Computed values

Be2Si2AsP3 [C2], electrons; HSE06 + SOC; maximum PF/τ at 300 K 6.5 ×10¹⁰ W/(m K² s); maximum PF/τ at 600 K 25 ×10¹⁰ W/(m K² s); maximum PF/τ at 900 K 52 ×10¹⁰ W/(m K² s)
La2Si2O7 [No. 14], n-type conduction; HSE06 + SOC; (S²σ/τ)_max at T = 300 K subject to abs(S) ≥ 100 μV/K 3.5 ×10¹⁰ W/(m K² s)
Aurivillius-phase SrBi2Ta2O9 [No. 36], n-type conduction; HSE06 + SOC; maximum PF/τ at 300 K 6.1 ×10¹⁰ W/(m K² s); maximum PF/τ at 600 K 17 ×10¹⁰ W/(m K² s); maximum PF/τ at 900 K 30 ×10¹⁰ W/(m K² s)
ordered Mg0.5Zn0.5Te [No. 160], n-type conduction; HSE06 + SOC; (S²σ/τ)_max at T = 900 K subject to abs(S) ≥ 100 μV/K 8.8 ×10¹⁰ W/(m K² s)